First-principles data

Compound & Symmetry & Case & Theory & Surface ionization energy [eV] \\
\hline
In$_4$NP$_2$As(11-20) surface & R3m, no. 160 & slab thickness = 8.2 Å & PBE & 5.17 \\